DFT results

W2Ta2Si7Ge [I4mm] | HSEsol | cell volume V 332.5 Å³ | number of atoms in the cell 24
hexagonal InNi2 | r²SCAN | cell volume 81.88 Å³ | number of atoms in the cell 6 | volume per atom 13.65 Å³
Hf2Zr3S10 [C2/m] | r2SCAN+D3(BJ) | unit cell volume (30 atoms) 677.4 Å³
Mg4Pt2GaGe [P-6m2] | PBEsol | unit cell volume (8 atoms) 140.3 Å³
NbTiCr2O8 [Imm2] | PBE+U | conventional cell volume 256.8 Å³ | number of atoms in the cell 24
InVLu [Fmm2] | PBEsol | unit-cell volume (12 atoms) 247.2 Å³ | volume per atom 20.60 Å³
Pb2Pd2Sr [P4/nmm] | HSE06 | volume of the conventional unit cell 251.6 Å³ | number of atoms in the cell 10 | volume per atom 25.16 Å³
PtNi2Co [Cm] | r²SCAN | cell volume 96.08 Å³ | number of formula units Z 2
ordered Sn0.2Si0.8C [P3m1] | GFN1-xTB (tight binding) | unit cell volume (10 atoms) 116.6 Å³
Mo12ZrZn11O48 [C2] | r2SCANh | unit cell volume 1575 Å³ | number of atoms in the cell 144
Cu3Y8LiP4O8 [P63mc] | r²SCAN | cell volume 734.4 Å³ | number of formula units Z 2
Sn2Ge13Si [P3m1] | GFN1-xTB (tight binding) | cell volume V 400.8 Å³ | number of formula units Z 1 | volume per atom 25.05 Å³
HfLu2O5 [Cm] | r²SCAN | cell volume V (32 atoms) 410.9 Å³
AlGa6Sb7 [R3m] | PET-OMat-S (machine-learned potential) | conventional cell volume (hexagonal axes, 42 atoms) 1262 Å³
MgSiN2 [R-3m] | vdW-DF2 | volume of the unit cell (hexagonal axes, 12 atoms) 170.0 Å³
hcp Ru [P63/mmc] | EAM (force field) | unit cell volume 27.16 Å³ | number of atoms in the cell 2